Calculated properties

crystal	symmetry	case	theory	remark	result	observed
Zr6MnAl2	P-62m	-	r2SCAN	-	PDOS(E_F) of zirconium 4d orbitals per eV per atom of Zr 0.92; PDOS(E_F) of manganese 3d orbitals per eV per atom of Mn 0.62; PDOS(E_F) of aluminum 3p orbitals per eV per atom of Al 0.34	-
Zn2Au4Sr2Ba3	P-3m1, No. 164	-	r²SCAN+rVV10	-	daylight transmittance of a 10 nm film 49 %; bandwidth of hyperbolic dispersion 0.00 eV; mean interband ε″ (800–2500 nm) 33	-
NiCo5Pt2Ge4	Fmm2, No. 42	-	r2SCAN	doubtful	maximum phonon frequency at Γ (simulation cell) 328.1 cm⁻¹; mixing energy relative to PtNi3Ge2 and PtCo3Ge2 in the P4mm structure 0.710 meV atom⁻¹	-
Ag4GeTe3	Cc	-	r²SCAN+SOC	-	spin splitting of the valence band 12 meV; VB spin-splitting coefficient α 0.25 eV Å; spin splitting Δ_CB 25 meV; spin-splitting coefficient α for conduction electrons 0.44 eV Å	-
Ta32CrCa7O88	C2, No. 5	-	r2SCAN	-	ΔE_f -3.18 eV/atom	-
InIrCa2C	P4/mmm, No. 123	-	r2SCAN	-	C11 146 GPa; C12 5.5 GPa; C13 36.0 GPa; C33 393 GPa; C44 46.2 GPa; C66 11.1 GPa	-
In5AgCa2	Cmcm, No. 63	-	r2SCAN	-	PDOS(E_F) of calcium 3d orbitals per eV per atom of Ca 0.36; PDOS(E_F) of silver 4d orbitals per eV per atom of Ag 0.028; PDOS(E_F) of indium 5s orbitals per eV per atom of In 0.053; PDOS(E_F) of indium 5p orbitals per eV per atom of In 0.28	-
NaOH	P21/m	neutral H vacancy, H-rich	r²SCAN+rVV10	Another defect let the crystal relax to a form that is 4 meV per atom lower, so the crystal is unstable at 0 K, and these numbers are for the undistorted form	defect formation enthalpy ΔH_f 2.59 eV	-
(110)-oriented SnO2 surface	Pbcn, No. 60	top layer O, then Sn, O and O, from the bulk band edges	r2SCAN	-	surface EA 5.86 eV	SnO2 (P42/mnm): surface electron affinity = 4.8 eV
(21-31)-oriented La6SbO12 surface	R-3, No. 148	top layer O, then O and 2 O	r2SCAN	-	E_vac − E_F 5.26 eV	-
MgSr2TeO6	C2/m, No. 12	oxygen vacancy defect, Wyckoff position 8j (0.02, 0.26, 0.28)	r²SCAN with HSE06 band edges	further charges may be stable	full width at half maximum of the emission band at 300 K for electron capture at charge +1 0.74 eV	-
C12H16O7	P-1, No. 2	-	r²SCAN+rVV10 shifted to the HSE06 gap	-	refractive index at 589 nm in a direction 52° from the b axis 1.56; principal refractive index at 589 nm (axis inclined 41° to c) 1.59; principal refractive index at 589 nm (axis inclined 49° to c) 1.62	-
Ca2Sr2S3O	Imm2, No. 44	-	HSE06	-	density 3.289 g/cc; ⟨d_NN⟩ 2.641 Å; lattice parameter a 5.680 Å; cell length b 5.796 Å; cell parameter along the c axis 11.28 Å; mean interatomic distance between oxygen and its 6 nearest neighbouring atoms 2.732 Å	-
alpha-Ti	P63/mmc, No. 194	-	r2SCAN	-	lattice parameter a 2.936 Å; cell parameter along the c axis 4.637 Å; density 4.592 g/cc; ⟨d_NN⟩ 2.872 Å	a = 2.95, c = 4.683 Å (α, hcp, commercially pure), density = 4.51 g/cm³ (α, hcp, 293 K)
IrSnSe4	P2/m	-	r²SCAN+D3(BJ)	-	electronic density of states near the Fermi level (within about 0.2 eV) 0.387 states/eV per atom; isotropic shear modulus μ (Hill approximation) 30.45 GPa; E_VRH 77.50 GPa; ν_VRH 0.272; polycrystalline longitudinal elastic wave velocity v_l 3.527 km s⁻¹; polycrystalline transverse sound velocity 1.973 km s⁻¹	-
Ni2FeF7	P21212	-	r²SCAN+U	-	ΔE_f -2.43 eV/atom	-